Computed values

[DFT-PBEsol] Nb4MgC2As (P-6m2): unit cell volume (Z = 1) = 119.3 Å³, volume per atom = 14.91 Å³
[DFT-r2SCAN] SrIn2As2 (P6_3/mmc): unit cell volume (10 atoms) = 285.1 Å³
[DFT-r2SCAN] Li6Ta3Cl13 (Fm-3m): unit cell volume (176 atoms) = 4122 Å³, volume per atom = 23.42 Å³
[DFT (LDA)] Ni3Zn (Pm-3m): unit cell volume (4 atoms) = 42.33 Å³, volume per atom = 10.58 Å³
[DFT-HSE06] SrCaCu2P2 (P63/mmc): unit cell volume (12 atoms) = 238.0 Å³
[DFT-PBE] rock-salt lithium iodide: unit cell volume (Z = 4) = 218.0 Å³
[EAM (force field)] Fe2PtCo4Ni2 (C2/m): unit cell volume (18 atoms) = 204.8 Å³, volume per atom = 11.38 Å³
[DFT-r2SCAN] L12 Ni3Pd (Pm-3m): unit cell volume = 46.96 Å³, number of atoms in the cell = 4, volume per atom = 11.74 Å³
[DFT-r2SCAN] gallium antimonide (GaSb): unit cell volume (Z = 4) = 230.6 Å³
[optB86b-vdW] Ba7O6 (I4/mmm): unit cell volume = 594.6 Å³, number of formula units Z = 2
[PET-MAD-S 1.6+D3(BJ) (machine-learned potential)] BiSbTe3 (R3m): unit cell volume (hexagonal axes, 15 atoms) = 508.8 Å³
[DFT-r2SCAN] GdCdGa (P-62m): unit cell volume (9 atoms) = 202.2 Å³, volume per atom = 22.47 Å³